Calculated properties

Calculations on Al5P2As2Sb (space group R3m) with HSE06 yield a cell volume V (hexagonal axes) of 692.8 Å³, a number of formula units Z of 3 and a volume per atom of 23.09 Å³.
With MACE-MPA-0 (machine-learned potential), we obtain for VW3 (space group P4/mmm) a unit cell volume (Z = 1) of 62.05 Å³.
With r2SCAN+U+rVV10, we obtain for Cs2PbMnCl6 (space group Fm-3m, #225) a unit cell volume (40 atoms) of 1220 Å³.
With MACE-MPA-0 (machine-learned potential), we obtain for niobium dioxide (space group Pbca, #61) a volume of the unit cell of 271.5 Å³, a number of atoms in the cell of 24 and a volume per atom of 11.31 Å³.
With PBE, we obtain for NbOsB (space group Pnma) a unit cell volume (12 atoms) of 151.4 Å³.
With r2SCAN, we obtain for Rh4Sn3Pb5 (space group P-43m) a conventional cell volume (Z = 1) of 277.2 Å³ and a volume per atom of 23.10 Å³.
With vdW-DF2, we obtain for chalcopyrite ZnSiP2 (space group I-42d) a volume of the unit cell of 328.2 Å³ and a number of atoms in the cell of 16.
Calculations on La3Pb (space group Pm-3m, #221) with PBE+rVV10L yield a cell volume (4 atoms) of 129.2 Å³.
Calculations on Be2PN3 (space group Imm2, #44) with HSE06 yield a unit-cell volume (12 atoms) of 92.40 Å³.
Calculations on Li2Mg2Ag5 (space group P-1, #2) with r2SCAN yield a unit cell volume (Z = 1) of 155.1 Å³ and a volume per atom of 17.23 Å³.
Calculations on TaNbAu (space group P4/nmm) with HSE06 yield a unit-cell volume of 105.8 Å³ and a number of atoms in the cell of 6.
With r2SCAN, we obtain for VSi15N32 (space group R-3, #148) a unit cell volume (hexagonal axes, 144 atoms) of 1067 Å³.